DFT results

Crystal  Symmetry  System  Method  Static dielectric constant
antifluorite Li2S  Fm-3m  +2% biaxial strain in the (001) plane, other dimensions held  GGA-PBEsol  8
chalcopyrite NaPN2  I-42d  -  GGA-PBEsol  10
tetragonal ZnNiC4N4  P4_2/mcm  -  r²SCAN  3
K2AgBr3  P-3m1  -  GGA-PBEsol  7